Computed values

compound & space group & system & functional & result \\
\hline
Rb2Te3 & Pnma & Sb at the Te position, Wyck. 4c, x/a = 0.38, y/b = 0.25, z/c = 0.17 & HSE06 hybrid DFT & (0/-) CTL above the VBM 0.96 eV; (0/-) CTL below the CBM 0.43 eV \\
TaV2W3Mo6 & Cmmm & - & r2SCAN meta-GGA & spectral width of the indefinite-permittivity range 0.00 eV; average interband ε₂ between 800 and 2500 nm 41 \\
In5GaP4Sb2 & C222 & - & r2SCAN meta-GGA & electron band mass 0.04 m0 \\
RbGe2Br5 & Cmcm & - & r2SCAN+rVV10 & electron effective mass mn* (density of states) 1.3 m0; Nc at 300 K 3.5e+19 cm⁻³; energy offset of the second conduction band from the first 0.03 eV; effective mass (holes) 0.54 m0; m*_DOS,h 1.6 m0; valence band effective density of states Nv at 300 K 5e+19 cm⁻³ \\
LaAg2Zn3 & P6/mmm & - & r2SCAN meta-GGA & principal component of the electric field gradient at the zinc site -2.94 ×10²¹ V/m²; (Vxx − Vyy)/Vzz at the Zn site 0.21; Zn quadrupolar coupling constant CQ (absolute value) 8.68 MHz; highest-frequency Zn NQR line 2.58 MHz \\
CaRu4B4 & P42/n & - & r2SCAN meta-GGA & NN B–B separation 1.78 Å; nearest-neighbour bond length d(Ru–B) 2.13 Å; nearest-neighbour bond length d(Ca–B) 2.90 Å \\
AlGaSb (Al fraction 0.875)–InAs heterointerface on Al0.875Ga0.125Sb(001) & - & - & HSE06 with spin–orbit coupling & conduction band lineup (second layer measured from the first layer) -1.440 eV; valence band lineup (first layer measured from the second layer) 0.158 eV; calculated band gap of the first layer 1.470 eV; calculated band gap of the second layer 0.187 eV \\
Ba4IrSe6 & R-3c & - & MACE-MPA-0 (machine-learned potential) & C44 8.62 GPa; Poisson's ratio νH in the Hill approximation 0.307; longitudinal sound velocity vl (polycrystalline) 2.724 km s⁻¹; polycrystalline shear wave velocity 1.437 km s⁻¹; θD^el 151.0 K \\
chalcopyrite magnesium germanium diphosphide & - & - & HSE06+D3 & cell volume per atom 21 Å^3/atom \\
TiPdAg & I4mm & - & r2SCAN meta-GGA & position of the reflectivity dip 500 nm; reflectivity at the dip wavelength 43 % \\
La3AuAl3Sn2 & P-62m & - & r2SCAN meta-GGA & electronic density of states N(EF) with SO coupling 0.48 per eV per atom \\
C8H14CuN4O6 & P21 & - & r2SCAN+rVV10 & E_above_hull 117 meV atom⁻¹; E_coh per atom 4.62 eV/atom; ρ 1.96 g/cm3 \\
NdAgAs2 & Pnma & - & r2SCAN meta-GGA & intensity reflection coefficient at 450 nm 48 %; intensity reflection coefficient at 550 nm 46 %; intensity reflection coefficient at 633 nm 46 %; intensity reflection coefficient at 650 nm 46 % \\
silver tetrathioarsenate (Ag3AsS4) & P-43n & - & r2SCAN meta-GGA & per-atom electron population of the occupied Ag(4d) states 9.9; Ag 4d-band center vs. VBM (occupied states) -3.55 eV; per-atom electron population of the occupied As(4s) states 1.4; As 4s-band center vs. VBM (occupied states) -13.80 eV; per-atom electron population of the occupied As(4p) states 2.7; per-atom electron population of the occupied S(3p) states 4.7 \\
zircon-type scandium orthovanadate & I41/amd & - & r2SCAN shifted to the HSE06 gap & refractive index for 589 nm light polarised normal to the c axis 2.16; c-axis refractive index at 589 nm 2.34 \\
FrLuTe4 & P4/nbm & - & r2SCAN+rVV10 & E_above_hull 10 meV atom⁻¹; ρ 6.86 g/cm3; DFT+SOC formation energy -1.022 eV/atom \\